DFT results

According to r2SCAN+rVV10, C$_8$H$_{20}$Br$_4$N$_2$Pb in P2$_1$/c has a bulk over shear modulus of 2.48, a longitudinal sound speed of 2.83 km/s, a transverse sound speed of 1.45 km/s, a mean sound speed of 1.62 km/s, a Debye temperature of 213 K and a minimum lattice thermal conductivity of 0.62 W/(m K). At the r2SCAN level, Sc$_6$AsSe$_3$S$_2$ in C2/m (remark: metallic, and in good metals electrons carry most of the heat) shows a bulk over shear modulus of 1.71, a longitudinal sound speed of 5.99 km/s, a transverse sound speed of 3.44 km/s, a mean sound speed of 3.82 km/s, a Debye temperature of 422 K and a minimum lattice thermal conductivity of 0.99 W/(m K). According to r2SCAN, NbAsO4 in P-1 has a bulk over shear modulus of 1.17, a longitudinal sound speed of 4.52 km/s, a transverse sound speed of 2.86 km/s, a mean sound speed of 3.14 km/s, a Debye temperature of 390 K and a minimum lattice thermal conductivity of 0.99 W/(m K). At the r2SCAN level, Ba6Fe8S15 in I4/m shows a bulk over shear modulus of 1.98, a longitudinal sound speed of 4.25 km/s, a transverse sound speed of 2.33 km/s, a mean sound speed of 2.60 km/s, a Debye temperature of 271 K and a minimum lattice thermal conductivity of 0.61 W/(m K). At the r2SCAN level, Ga$_5$PdIr$_4$ in P4/mmm (remark: metallic, and in good metals electrons carry most of the heat) shows a bulk over shear modulus of 3.27, a longitudinal sound speed of 4.62 km/s, a transverse sound speed of 2.15 km/s, a mean sound speed of 2.43 km/s, a Debye temperature of 300 K and a minimum lattice thermal conductivity of 0.85 W/(m K). At the r2SCAN level, BiCaSrF$_2$ in I4mm (remark: metallic, and in good metals electrons carry most of the heat) shows a bulk over shear modulus of 2.06, a longitudinal sound speed of 3.84 km/s, a transverse sound speed of 2.08 km/s, a mean sound speed of 2.32 km/s, a Debye temperature of 247 K and a minimum lattice thermal conductivity of 0.57 W/(m K). According to r2SCAN, RhNi$_4$Sc in F$\bar{4}$3m (remark: metallic, and in good metals electrons carry most of the heat) has a bulk over shear modulus of 2.08, a longitudinal sound speed of 6.02 km/s, a transverse sound speed of 3.26 km/s, a mean sound speed of 3.64 km/s, a Debye temperature of 467 K and a minimum lattice thermal conductivity of 1.3 W/(m K). At the r2SCAN level, Rh$_2$NbTa in P4/mmm (remark: metallic, and in good metals electrons carry most of the heat) shows a bulk over shear modulus of 2.92, a longitudinal sound speed of 5.30 km/s, a transverse sound speed of 2.57 km/s, a mean sound speed of 2.89 km/s, a Debye temperature of 344 K and a minimum lattice thermal conductivity of 0.93 W/(m K).